Calculated properties

At the r2SCAN level, MoTiN [Imma, no. 74] shows a unit-cell volume of 143.8 Å³ and a number of atoms in the cell of 12.
According to r2SCAN-L, Al6VTi [P4/mmm, no. 123] has a conventional cell volume of 119.1 Å³ and a number of formula units Z of 1.